## V5Ni4P4 [I4/m]
r²SCAN results
magnetic moment per atom: 0.0 μB per atom

## lanthanum indium oxide (LaInO3) [P63cm]
r²SCAN results
magnetic moment per atom: 0.0 μB per atom

## strontium copper mercury fluoride (SrCuHg2F8) [P-1]
r²SCAN results
magnetic moment per atom: 0.1 μB per atom

## rubidium lead nickel bromide (Rb2PbNiBr6) [Fm-3m]
r²SCAN+U+rVV10 results
magnetic moment per atom: 0.0 μB per atom